Simulation summary

We ran MACE-MPA-0 (machine-learned potential) on Sn3Ge8Pb (space group No. 156) (-1.5% biaxial strain in the (11-20) plane) and found that its lowest optical phonon at the zone centre (negative if imaginary) is 27.40 cm⁻¹. We ran DFT (r2SCAN) on PrBS3 (space group No. 33) and found that its nearest neighbours (B–S) is 1.80 Å and its nearest neighbours (Pr–S) is 2.90 Å.